Compound & Space group & Theory & Result \\
\hline
Na2CrF5 & C2/c & HSE06 & sizes of the largest moments within atomic spheres (Cr) 2.42 μB \\
Rb3MgMn2F9 & P-3m1 & HSE06 & sizes of the largest moments within atomic spheres (Mn) 4.28 μB \\
Mg2Cr2O7 & C2/m & HSE06 & sizes of the largest moments within atomic spheres (Cr) 0.95 μB; sizes of the largest moments within atomic spheres (O) 0.34 μB \\
RaCoP2O7 & P-1 & HSE06 & sizes of the largest moments within atomic spheres (Co) 2.60 μB \\